With HSE06, we obtain for melt-quenched amorphous S₆₇Ge₂₁Si₁₂ (remark: a learned potential made the glass) a calculated gap without tail states of 3.195 eV.